Simulation summary

1. As<sub>3</sub>SbSe<sub>2</sub>Y<sub>6</sub> (space group C2/m, no. 12): r²SCAN+rVV10 Fermi-level density of states g(E<sub>F</sub>) in the presence of SOC 0.29 per eV per atom
2. La<sub>10</sub>N<sub>3</sub>Si<sub>8</sub> (space group P-62m, no. 189): r2SCAN interband contribution to ε<sub>2</sub> at 3 eV 14, interband contribution to ε<sub>2</sub> at 5 eV 9.1
3. calcium vanadium tin oxide Ca<sub>47</sub>VSn<sub>16</sub>O<sub>16</sub> (space group I4/mmm, no. 139): r2SCAN formation energy per atom -1.78 eV atom⁻¹
4. nickel platinum chromium oxide NiPtCrO<sub>6</sub> (space group P-31c, no. 163): r²SCAN+U size of the Cr NMR quadrupolar coupling C<sub>Q</sub> 15.7 MHz, highest-frequency Cr NQR line 7.83 MHz, electric field gradient (EFG) V<sub>zz</sub> at oxygen nuclei 6.85 ×10²¹ V/m², η<sub>Q</sub>(O) 0.21, size of the O NMR quadrupolar coupling C<sub>Q</sub> 4.24 MHz, highest-frequency O NQR line 1.26 MHz
5. UReB3 (space group P63/mmc): HISS mean density of states in a window of roughly ±0.4 eV centred on E<sub>F</sub> 0.145 states/eV per atom
6. CuInSn (space group P63mc): PBEsol frequency of the lowest Γ-point optical mode (negative values denote imaginary frequencies) 50.97 1/cm, phonon-limited basal-plane resistivity at 300 K 11.60 μΩ·cm, ρ<sub>c</sub> (phonon-limited, 300 K) 13.08 μΩ·cm, electron-phonon coupling strength λ 0.604, electronic mean free path at T = 300 K 8.101 nm
7. Pu2TeF4 (space group R-3m): r²SCAN+U n(Pu 6d) per atom summed over filled states 1.3, Pu 6d-band center vs. VBM (occupied states) -5.45 eV, n(Pu 5f) per atom summed over filled states 5.2, Pu 5f-band center vs. VBM (occupied states) -1.75 eV, n(Te 5s) per atom summed over filled states 1.6, Te 5s-band center vs. VBM (occupied states) -10.47 eV
8. palladium platinum boride Pd<sub>2</sub>Pt<sub>3</sub>B<sub>2</sub> (space group C2/m, no. 12): r2SCAN 450 nm reflectance 47 %, 550 nm reflectance 52 %, 633 nm reflectance 56 %, 650 nm reflectance 58 %